First-principles data

BaSrO2 (R-3m), interstitial O, in the growth that favours it most | r²SCAN with HSE06 band edges | formation energy with Fermi level at valence band top (charge +2) 1.58 eV | formation energy with Fermi level at valence band top (charge +1) 1.27 eV | formation energy with Fermi level at valence band top (charge 0) 1.16 eV | formation energy with Fermi level at valence band top (charge -1) 4.19 eV | formation energy with Fermi level at valence band top (charge -2) 6.35 eV
orthorhombic LaGaOS2 (Pbcm, no. 57), S-site F, defect at 4d (0.34, 0.51, 0.25), synthesis conditions under which it forms most readily | r²SCAN with HSE06 band edges | formation energy with Fermi level at valence band top (charge +1) -0.66 eV | formation energy with Fermi level at valence band top (charge 0) 1.82 eV | formation energy with Fermi level at valence band top (charge -1) 3.68 eV
monoclinic K4(H2P2O7)2·H2O (C2/c, no. 15), O-site Cl, 4e site at (0, 0.5, 0.25), most favorable growth conditions for the defect | r²SCAN with HSE06 band edges | formation energy with Fermi level at valence band top (charge +1) -2.28 eV | formation energy with Fermi level at valence band top (charge -1) 6.01 eV
CaBi2O4 (C2/m), Sn on Bi's site, in the growth that favours it most | r²SCAN with HSE06 band edges | formation energy with Fermi level at valence band top (charge +1) -0.12 eV | formation energy with Fermi level at valence band top (charge -1) 3.87 eV
monoclinic Sr2Ge2Se5 (P2_1/c, no. 14), Se-site Br, 4e site at (0.32, 0.51, 0.29), most favorable growth conditions for the defect | r²SCAN+rVV10 with HSE06 band edges (remark: further charges may be stable) | formation energy with Fermi level at valence band top (charge +1) -0.90 eV | formation energy with Fermi level at valence band top (charge -1) 2.85 eV
CoAs2 (P21/c), Sn on As's site, site 4e at 0.35 0.63 0.13, in the growth that favours it most | r²SCAN with HSE06 band edges | formation energy with Fermi level at valence band top (charge 0) 0.82 eV | formation energy with Fermi level at valence band top (charge -1) 0.83 eV
tetragonal CdBeS2 (I-42d, no. 122), interstitial H, at the defect's most favorable μ limit | r²SCAN with HSE06 band edges | formation energy with Fermi level at valence band top (charge +1) 0.18 eV | formation energy with Fermi level at valence band top (charge -1) 4.65 eV
monoclinic NaY(PO4)F (C2/m, no. 12), F monovacancy, at the defect's most favorable μ limit | r²SCAN with HSE06 band edges (remark: further charges may be stable) | formation energy with Fermi level at valence band top (charge +1) -3.53 eV | formation energy with Fermi level at valence band top (charge 0) 2.03 eV | formation energy with Fermi level at valence band top (charge -1) 8.62 eV